Simulation summary

Crystal & Symmetry & Theory & Entropy of lattice vibrations at 50 K [J/(mol K)] & Entropy of lattice vibrations at 100 K [J/(mol K)] & Entropy of lattice vibrations at 200 K [J/(mol K)] & Entropy of lattice vibrations at 298 K [J/(mol K)] & Entropy of lattice vibrations at 600 K [J/(mol K)] & Entropy of lattice vibrations at 1000 K [J/(mol K)] & experiment \\
\hline
Rb2Zn3O4 & C2/c & r²SCAN & 27.0 & 82.8 & 178.2 & 251.1 & 395.1 & 506.7 & - \\
pyrochlore Lu2Ge2O7 & Fd-3m & r²SCAN & 15 & 50 & 129 & 200 & 362 & 494 & - \\
HfZrGa & Fmmm, #69 & r²SCAN & 11.4 & 39.3 & 81.9 & 110.1 & 161.1 & 199.2 & - \\
BaLaCuS$_3$ & Pnma, #62 & r2SCAN+rVV10 & 25.2 & 74.4 & 154.8 & 208.8 & 310.2 & 385.8 & - \\
Sn$_2$SiS$_4$ & P2$_1$/c, #14 & r2SCAN+rVV10 & 38.5 & 91.0 & 173.6 & 232.4 & 347.2 & 434.7 & - \\
LaAlTe$_3$ & C2/m, #12 & r2SCAN+rVV10 & 38.5 & 92.0 & 164.0 & 210.5 & 295.5 & 358.5 & - \\
Y2(CN2)3 & R-3c & r²SCAN & 16 & 55 & 135 & 201 & 343 & 465 & - \\
Na$_2$ZnO$_2$ & P2$_1$/c, #14 & r²SCAN & 7.5 & 31.5 & 82.5 & 122.5 & 202.5 & 264.5 & - \\
Ti$_2$GeSi$_3$ & Pmmn, #59 & r²SCAN & 4.2 & 25.8 & 84.0 & 132.6 & 229.2 & 304.2 & - \\
AuAl & Pnma, #62 & r²SCAN & 12.4 & 29.6 & 56.2 & 74.2 & 107.8 & 133.0 & - \\
MnP-type CoAs & - & r²SCAN & 3.2 & 15.4 & 40.0 & 57.6 & 91.0 & 116.2 & standard entropy = 15.4 cal/(mol K) (CoP type, 298 K) \\
shirokshinite (KNaMg$_2$Si$_4$O$_{10}$F$_2$) & - & r²SCAN & 18 & 70 & 198 & 316 & 590 & 824 & - \\
MgRu$_2$O$_8$ & P1, #1 & r2SCAN+rVV10 & 44 & 99 & 196 & 271 & 430 & 561 & - \\
ZnMn2GaO6 & P1 & r2SCAN+U & 6 & 33 & 103 & 170 & 319 & 440 & - \\
SrSb$_2$O$_6$ & P6$_3$/mcm, #193 & r²SCAN & 13.5 & 45.9 & 113.4 & 171.9 & 304.2 & 413.1 & - \\
Fe$_2$SiO$_4$ & R-3, #148 & r2SCAN+U & 4.2 & 22.4 & 71.4 & 116.2 & 216.3 & 300.3 & Fe2SiO4 (fayalite, Pnma): standard entropy = 148 J/(mol K) (298 K) \\